First-principles data

TiPd$_{2}$In (space group No. 194) was studied in r²SCAN, where its cell volume V (Z = 2) equals 138.3 Å³.
Within r2SCAN+U, crednerite (CuMnO$_{2}$) is found to have a unit cell volume of 92.64 Å³, a number of formula units Z of 2 and a volume per atom of 11.58 Å³.
Within SG4, InGa$_{2}$Te$_{2}$ (space group No. 160) is found to have a unit cell volume (hexagonal axes, 15 atoms) of 378.8 Å³ and a volume per atom of 25.25 Å³.
Within r²SCAN, ScNiH4 (space group P4/mmm) is found to have a cell volume (6 atoms) of 43.08 Å³.
WRh (space group No. 51) was studied in r²SCAN, where its unit cell volume (Z = 2) equals 58.48 Å³.
Within GGA-PBEsol, Pb5Si3 (space group Cm) is found to have a unit cell volume (Z = 2) of 516.4 Å³.
ZrTi$_{7}$O$_{16}$ (space group No. 71) was studied in r2SCANh, where its unit-cell volume equals 509.3 Å³ and its number of formula units Z equals 2.
ordered Hf$_{0.75}$Ti$_{0.25}$Ir (space group No. 44) was studied in MACE-MPA-0 (machine-learned potential), where its cell volume equals 270.3 Å³ and its number of atoms in the cell equals 16.
CaCuO$_{2}$ (space group No. 63) was studied in PET-MAD-S 1.6 (machine-learned potential), where its conventional cell volume (16 atoms) equals 199.6 Å³.
Ga4P3Sb (space group Amm2) was studied in MACE-MPA-0 (machine-learned potential), where its volume of the conventional unit cell equals 367.1 Å³ and its number of formula units Z equals 2.
Within MS-PBEl, Ca$_{4}$MgTe$_{2}$S$_{3}$ (space group No. 44) is found to have a unit cell volume of 532.9 Å³, a number of formula units Z of 2 and a volume per atom of 26.65 Å³.
Within HSE, LuIn$_{2}$ (space group No. 191) is found to have a unit cell volume (Z = 1) of 73.64 Å³.